Calculated properties

Q: What does PET-OMat-S (machine-learned potential) give for orthorhombic MnPt$_4$Zn$_3$ (Pmmm)?
A: The unit-cell volume (Z = 1) is 117.8 Å³.

Task: estimate the PET-OMat-S (machine-learned potential) result for tetragonal CaTiO$_3$ (P4mm) (remark: doubtful: it relaxed to a cell whose proportions differ from the given one's by over 8%).
Answer: unit cell volume 64.31 Å³ and number of formula units Z 1

Task: estimate the SevenNet-l3i5 (machine-learned potential) result for Cu2HgHfS4 (I-42m).
Answer: cell volume (16 atoms) 348.0 Å³

Task: estimate the PBEsol result for tetragonal CdGeBi$_2$ (I$\bar{4}$2d).
Answer: conventional cell volume 547.2 Å³, number of formula units Z 4 and volume per atom 34.20 Å³

Task: estimate the SG4 result for rhombohedral ZnAl$_4$As$_4$Te (R3m).
Answer: unit-cell volume (hexagonal axes) 710.1 Å³, number of atoms in the cell 30 and volume per atom 23.67 Å³

Task: estimate the r2SCAN result for InGaF4 (Cmcm).
Answer: unit cell volume (24 atoms) 378.5 Å³

Task: estimate the r2SCAN result for tetragonal MgLaPt (P4/nmm).
Answer: cell volume (Z = 2) 141.4 Å³

Task: estimate the PBEsol result for monoclinic Ta$_4$NbCr$_3$C$_4$ (Pm).
Answer: unit cell volume 145.8 Å³, number of formula units Z 1 and volume per atom 12.15 Å³

Task: estimate the PBE result for Hf2Zn (I4/mmm).
Answer: volume of the conventional unit cell (Z = 2) 118.8 Å³

Q: What does r2SCAN give for rhombohedral NaCa$_3$RuO$_6$ (R$\bar{3}$c)?
A: The unit cell volume (hexagonal axes, Z = 6) is 817.7 Å³.

Q: What does r2SCAN+U give for hexagonal ScAlO$_3$ (P6$_3$/mmc)?
A: The unit cell volume (Z = 2) is 103.5 Å³.

Task: estimate the PET-MAD-S 1.6 (machine-learned potential) result for trigonal Al$_3$PN$_4$ (P3m1).
Answer: unit cell volume 168.8 Å³, number of formula units Z 2 and volume per atom 10.55 Å³

Q: What does PBEsol give for Cu2ZnAlTe4 (Fmm2)?
A: The unit cell volume is 849.0 Å³, the number of formula units Z is 4 and the volume per atom is 26.53 Å³.

Task: estimate the HSE06 result for monoclinic CaLaPdAg (Pm).
Answer: volume of the unit cell (Z = 1) 106.5 Å³

Task: estimate the LDA result for Zr5Te2Se2 (C2/m).
Answer: cell volume V (Z = 2) 400.6 Å³ and volume per atom 22.25 Å³

Q: What does SCAN give for trigonal InAuZrCl$_6$ (P3m1)?
A: The unit cell volume is 287.8 Å³, the number of formula units Z is 1 and the volume per atom is 31.98 Å³.